Computed values

## monoclinic OsIrSnAs₃ in #6, element: Sn
a learned potential, harmonic, at constant volume, on a structure that the potential relaxed and DFT didn't results
constant-volume heat capacity C_V at 298 K (MLIP, harmonic approximation): 139.8 J/(mol K)

## LiLuO2 in I41/amd
PBEsol, harmonic, at constant volume results
harmonic lattice specific heat at 298 K computed with the PBEsol functional: 82.4 J/(mol K)

## Mg4Ag3Au in Im-3m
PET-OMAD-S (machine-learned potential) results
average linear thermal expansion coefficient at 300 K: 22.26 ppm/°C
Gruneisen gamma at 300 K: 2.139
C_p at 300 K: 197.04 J/(mol K)
absolute entropy at 298.15 K: 303.76 J/(mol K)

## orthorhombic SmCoGe₂ in #63
r²SCAN, harmonic, at constant volume results
lattice specific heat at 298 K in the harmonic approximation (r2SCAN): 94.0 J/(mol K)

## trigonal Ta₂BSe₂ in #164
r²SCAN+rVV10, harmonic results
r2SCAN ratio of the top to the bottom of the first phonon gap (1 if gapless): 2.23
zero-point energy (r2SCAN): 47.6 meV/atom
vibrational contribution to the entropy at 298 K using the r²SCAN functional: 136.5 J/(mol K)

## hexagonal AlB₂ in #191
DFT-PBEsol results
average linear thermal expansion coefficient at 300 K: 9.337 ppm/°C
Gruneisen gamma at 300 K: 1.640
C_p at 300 K: 48.48 J/(mol K)
absolute entropy at 298.15 K: 36.18 J/(mol K)
measured: heat capacity = 43.64 J/(mol K) (AlB2 type), standard entropy = 34.73 J/(mol K) (298.15 K)

## monoclinic Mg₃ZnSe₄ in #8
PET-OMAD-S (machine-learned potential) results
average linear thermal expansion coefficient at 300 K: 5.146 ppm/°C
Gruneisen gamma at 300 K: 0.495
C_p at 300 K: 186.08 J/(mol K)
absolute entropy at 298.15 K: 281.76 J/(mol K)

## cubic TlInI₂ in #225, temperature: 300
PET-OMat, anharmonic (SCPH), at 300 K (on a structure that the potential relaxed and DFT didn't) results
volume at 300 K from SCPH with a machine-learned potential: 41.24 Å³ per atom
vibrational entropy at 300 K by SCPH in a learned potential: 270.4 J/(mol K)

## CsCl-type LuZn
DFT-PBEsol results
average linear thermal expansion coefficient at 300 K: 11.84 ppm/°C
Gruneisen gamma at 300 K: 1.306
C_p at 300 K: 50.56 J/(mol K)
absolute entropy at 298.15 K: 88.64 J/(mol K)

## NaCl-type YS
DFT-PBE results
average linear thermal expansion coefficient at 300 K: 12.17 ppm/°C
Gruneisen gamma at 300 K: 1.887
C_p at 300 K: 47.60 J/(mol K)
absolute entropy at 298.15 K: 62.54 J/(mol K)

## Pb2BrCl3 in R3m
r²SCAN+rVV10, harmonic, at constant volume results
lattice specific heat at 298 K in the harmonic approximation (r2SCAN): 145.8 J/(mol K)

## body-centered cubic V, at 6 GPa
DFT-PBEsol results
average linear thermal expansion coefficient at 300 K: 7.028 ppm/°C
Gruneisen gamma at 300 K: 1.460
C_p at 300 K: 24.33 J/(mol K)
absolute entropy at 298.15 K: 28.92 J/(mol K)
measured: V (Im-3m) at ambient pressure: Grüneisen parameter = 1.3; V (bcc, Im-3m) at ambient pressure: linear thermal expansion coefficient = 8.3 10⁻⁶/K (273 to 373 K), heat capacity = 24.5 J/(mol K) (273 to 373 K), standard entropy = 28.9 J/(mol K) (298 K)